PET-OMat-S+D3(BJ) (machine-learned potential) predicts that Ba2O8SrTa2 [R-3m] has an atomic volume of 17.3 A^3/atom. r²SCAN predicts that Na2O6TeU [R3] has an atomic volume of 14.0 A^3/atom. PBE+D3 predicts that CeIn5Rh [P4/mmm] has an atomic volume of 23.1 A^3/atom. PBEsol predicts that AuBa2Si [R3m] has an atomic volume of 37.2 A^3/atom.